First-principles data

Task: estimate the r²SCAN result for LBGO stillwellite (#144) (absolute temperature 600 K).
Answer: frequency below which heat is carried in 100 nm grains (50%) 66 cm-1 and frequency below which heat is carried in 100 nm grains (90%) 633 cm-1

Task: estimate the r2SCAN+rVV10 result for the CoSi2 (111)/Co2MnSi (211) interface, coincidence cell 3.
Answer: work of separation 3.32 J/m², shortest distance across 2.28 Å and contact potential 0.899 eV